Within r2SCANh, SnHgAg<sub>2</sub>Se<sub>2</sub>Te<sub>2</sub> (space group No. 5) is found to have a unit cell volume of 490.9 Å³, a number of formula units Z of 2 and a volume per atom of 30.68 Å³. TiCoAl5 (space group P4/mmm) was studied in r2SCAN, where its unit cell volume (Z = 1) equals 105.2 Å³. Within PBE+D3, wurtzite CdO (space group No. 186) is found to have a unit cell volume (Z = 2) of 66.61 Å³. Within r2SCAN, Ho3Au4Sb4 (space group P-43m) is found to have a unit cell volume (Z = 1) of 283.4 Å³. Within r2SCAN+U, NpPbCsCl<sub>6</sub> (space group No. 74) is found to have a unit cell volume (36 atoms) of 1523 Å³. Ir<sub>3</sub>Hf<sub>2</sub>Sc (space group No. 123) was studied in LDA, where its unit cell volume equals 97.83 Å³ and its number of atoms in the cell equals 6. Ba2MgAu4Si3 (space group P-4m2) was studied in r2SCAN, where its unit cell volume (10 atoms) equals 219.1 Å³. CuH (space group P63mc) was studied in BEEF-vdW, where its unit cell volume equals 33.52 Å³ and its number of formula units Z equals 2. In<sub>2</sub>Ag<sub>8</sub>Sb (space group No. 12) was studied in PBEsol, where its unit cell volume equals 421.4 Å³, its number of formula units Z equals 2 and its volume per atom equals 19.15 Å³. PbBaAs (space group No. 129) was studied in r2SCAN, where its unit cell volume (Z = 2) equals 213.6 Å³. Within r2SCAN+rVV10, Tl<sub>5</sub>RbBr<sub>6</sub> (space group No. 12) is found to have a unit cell volume (24 atoms) of 878.6 Å³ and a volume per atom of 36.61 Å³. W2MoS9 (space group Cmmm) was studied in PBEsol, where its unit cell volume (Z = 2) equals 654.7 Å³.